- tetragonal intermetallic Mg3TiRh4 (P4/mmm, no. 123), neutral Mg vacancy (VMg) (site 1 of 3), 32-atom supercell: HISS density of states within about 0.4 eV of the Fermi level 0.349 states/eV per atom
- ilmenite-type MgSnO3 (R-3): r2SCAN theoretical least direct gap 3.73 eV